Calculated properties

Within r2SCAN meta-GGA, BaReN3 (space group C2/c, #15) is found to have a unit cell volume (Z = 8) of 754.0 Å³.